CaLa₉Y₂ (P4/mmm, tetragonal) was studied in DFT (r2SCAN), where its E_coh per atom equals 3.81 eV atom⁻¹, its N(EF) equals 0.68 per eV per atom, its Sommerfeld constant without mass enhancement equals 19.1 mJ/(mol K²) and its crystal density equals 5.28 g cm⁻³.
TiNi₂Ga₅ (I4/mmm, tetragonal) was studied in DFT (r2SCAN), where its energy above hull (E_hull) equals 54 meV atom⁻¹, its E_coh per atom equals 3.92 eV atom⁻¹, its N(EF) equals 0.28 per eV per atom, its Sommerfeld constant without mass enhancement equals 5.20 mJ/(mol K²) and its crystal density equals 7.81 g cm⁻³.
CaMgIn₂ (Fm-3m, cubic) was studied in DFT (r2SCAN), where its vibrational entropy S_vib at T = 50 K equals 30.0 J/(mol K), its vibrational entropy S_vib at T = 100 K equals 72.4 J/(mol K), its vibrational entropy S_vib at T = 200 K equals 132.0 J/(mol K), its vibrational entropy S_vib at T = 298 K equals 169.6 J/(mol K), its vibrational entropy S_vib at T = 600 K equals 238.0 J/(mol K) and its vibrational entropy S_vib at T = 1000 K equals 288.8 J/(mol K).
Sr₂LaNpP₄ (P2/m, monoclinic) was studied in r2SCAN+rVV10, where its energy above hull (E_hull) equals 68 meV atom⁻¹, its E_coh per atom equals 4.78 eV atom⁻¹, its N(EF) equals 0.23 per eV per atom, its Sommerfeld constant without mass enhancement equals 4.24 mJ/(mol K²), its crystal density equals 5.22 g cm⁻³ and its ΔHf (incl. SOC) equals -1.388 eV atom⁻¹.
Within DFT (r2SCAN), Zr₂Zn₂Sn (Cmmm, orthorhombic) is found to have an energy above hull (E_hull) of 53 meV atom⁻¹, an E_coh per atom of 3.95 eV atom⁻¹, a N(EF) of 0.48 per eV per atom, a Sommerfeld constant without mass enhancement of 5.65 mJ/(mol K²), a crystal density of 7.62 g cm⁻³ and a ΔHf (incl. SOC) of -0.435 eV atom⁻¹.
a NbRhSb(110) slab (F-43m, cubic) (d_slab = 10.9 Å) was studied in PBEsol+DMFT, where its electronic specific-heat coefficient γ equals 9.072 mJ/(mol K²).
Within DFT (r2SCAN), ScCu5Al7 (Imm2) is found to have an energy above hull (E_hull) of 0.0 meV atom⁻¹, an E_coh per atom of 4.09 eV atom⁻¹, a N(EF) of 0.23 per eV per atom, a Sommerfeld constant without mass enhancement of 7.2 mJ/(mol K²) and a crystal density of 4.96 g cm⁻³.
Within DFT (r2SCAN), Mg3Cu8Ga (R3m) is found to have an energy above hull (E_hull) of 46 meV atom⁻¹, an E_coh per atom of 3.37 eV atom⁻¹, a N(EF) of 0.42 per eV per atom, a Sommerfeld constant without mass enhancement of 11.9 mJ/(mol K²) and a crystal density of 6.56 g cm⁻³.
UO3 (P212121) was studied in DFT (r2SCAN), where its vibrational entropy S_vib at T = 50 K equals 7.6 J/(mol K), its vibrational entropy S_vib at T = 100 K equals 25.6 J/(mol K), its vibrational entropy S_vib at T = 200 K equals 61.6 J/(mol K), its vibrational entropy S_vib at T = 298 K equals 90.4 J/(mol K), its vibrational entropy S_vib at T = 600 K equals 151.2 J/(mol K) and its vibrational entropy S_vib at T = 1000 K equals 200.0 J/(mol K). Experiment gives UO3 (phase not stated) a standard entropy of 98.68 J/(mol K) (298 K).
Within DFT (r2SCAN), YCu₅In₇ (Imm2, orthorhombic) is found to have an energy above hull (E_hull) of 60 meV atom⁻¹, an E_coh per atom of 3.25 eV atom⁻¹, a N(EF) of 0.25 per eV per atom, a Sommerfeld constant without mass enhancement of 7.5 mJ/(mol K²) and a crystal density of 8.31 g cm⁻³.
Within DFT (r2SCAN), Gd2MgTl (Fm-3m) is found to have an energy above hull (E_hull) of 11 meV atom⁻¹, an E_coh per atom of 3.28 eV atom⁻¹, a N(EF) of 0.17 per eV per atom, a Sommerfeld constant without mass enhancement of 1.60 mJ/(mol K²), a crystal density of 8.20 g cm⁻³ and a ΔHf (incl. SOC) of -0.344 eV atom⁻¹.
The (101) surface of TiBi2 (I4/mcm) (4.5 Å film) was studied in PBEsol+DMFT, where its electronic specific-heat coefficient γ equals 11.988 mJ/(mol K²).
Within DFT (r2SCAN), Rb₂PuTa₂O₇ (I4/mmm, tetragonal) is found to have an energy above hull (E_hull) of 18 meV atom⁻¹, an E_coh per atom of 6.28 eV atom⁻¹, a N(EF) of 0.34 per eV per atom, a Sommerfeld constant without mass enhancement of 9.7 mJ/(mol K²), a crystal density of 8.18 g cm⁻³ and a ΔHf (incl. SOC) of -2.879 eV atom⁻¹.
MgPtMoO₆ (P-1, triclinic) was studied in PET-MAD, harmonic, on a structure that the potential relaxed and DFT didn't, where its ω_upper/ω_lower of the lowest phonon gap (MLIP, 1 if none) equals 1.03, its ZPE (MLIP) equals 74.6 meV atom⁻¹ and its vibrational contribution to the entropy at T = 298 K (ML potential) equals 152.1 J/(mol K).
Within DFT (r2SCAN), Sc₂Fe₃Ru (P6₃/mmc, hexagonal) is found to have an energy above hull (E_hull) of 21 meV atom⁻¹, an E_coh per atom of 4.98 eV atom⁻¹, a N(EF) of 0.44 per eV per atom, a Sommerfeld constant without mass enhancement of 6.18 mJ/(mol K²) and a crystal density of 6.56 g cm⁻³.
Sc₆RuGa₅ (Cmmm, orthorhombic) was studied in DFT (r2SCAN), where its energy above hull (E_hull) equals 14 meV atom⁻¹, its E_coh per atom equals 4.40 eV atom⁻¹, its N(EF) equals 0.35 per eV per atom, its Sommerfeld constant without mass enhancement equals 10.0 mJ/(mol K²) and its crystal density equals 5.49 g cm⁻³.
Hf₆PtAl₂ (P-62m, hexagonal) was studied in DFT (r2SCAN), where its energy above hull (E_hull) equals 0.0 meV atom⁻¹, its E_coh per atom equals 6.19 eV atom⁻¹, its N(EF) equals 0.70 per eV per atom, its Sommerfeld constant without mass enhancement equals 14.76 mJ/(mol K²), its crystal density equals 12.09 g cm⁻³ and its ΔHf (incl. SOC) equals -0.525 eV atom⁻¹.
Within DFT (r2SCAN), TiNiGe (Pnma) (remark: doubtful: differences from other cells or methods may come from unequal k-meshes, smearings or other settings) is found to have an average linear thermal expansion coefficient at 300 K of 9.249 ×10⁻⁶ K⁻¹, a thermodynamic Grüneisen parameter γth at 300 K of 1.724, a constant-pressure heat capacity at 300 K of 69.09 J/(mol K) and a S at 298.15 K of 80.31 J/(mol K).
Within PBEsol+DMFT, TiAg (Pm-3m) is found to have an electronic specific-heat coefficient γ of 19.428 mJ/(mol K²).
Cs2HgPb (Cmcm) was studied in DFT (r2SCAN), where its vibrational entropy S_vib at T = 50 K equals 90.0 J/(mol K), its vibrational entropy S_vib at T = 100 K equals 152.4 J/(mol K), its vibrational entropy S_vib at T = 200 K equals 219.6 J/(mol K), its vibrational entropy S_vib at T = 298 K equals 258.8 J/(mol K), its vibrational entropy S_vib at T = 600 K equals 328.4 J/(mol K) and its vibrational entropy S_vib at T = 1000 K equals 379.2 J/(mol K).
Within DFT (r2SCAN), CaLa6Mg (C2/m) is found to have an energy above hull (E_hull) of 65 meV atom⁻¹, an E_coh per atom of 3.40 eV atom⁻¹, a N(EF) of 1.28 per eV per atom, a Sommerfeld constant without mass enhancement of 24.08 mJ/(mol K²) and a crystal density of 5.11 g cm⁻³.
LaTi2Pt2 (I4/mmm) was studied in DFT (r2SCAN), where its energy above hull (E_hull) equals 36 meV atom⁻¹, its E_coh per atom equals 5.89 eV atom⁻¹, its N(EF) equals 0.81 per eV per atom, its Sommerfeld constant without mass enhancement equals 9.55 mJ/(mol K²), its crystal density equals 10.01 g cm⁻³ and its ΔHf (incl. SOC) equals -0.962 eV atom⁻¹.
Within DFT (r2SCAN), MnZn₅ (Cm, monoclinic) is found to have an energy above hull (E_hull) of 33 meV atom⁻¹, an E_coh per atom of 1.80 eV atom⁻¹, a N(EF) of 0.36 per eV per atom, a Sommerfeld constant without mass enhancement of 5.04 mJ/(mol K²) and a crystal density of 7.50 g cm⁻³.
Ag₃SbSe₄ (Pmn2₁, orthorhombic) was studied in r2SCAN+rVV10, where its heat capacity at 50 K and constant volume equals 103.2 J/(mol K), its heat capacity at 100 K and constant volume equals 155.2 J/(mol K), its heat capacity at 200 K and constant volume equals 185.6 J/(mol K), its heat capacity at 298 K and constant volume equals 192.8 J/(mol K), its heat capacity at 600 K and constant volume equals 197.6 J/(mol K) and its heat capacity at 1000 K and constant volume equals 199.2 J/(mol K).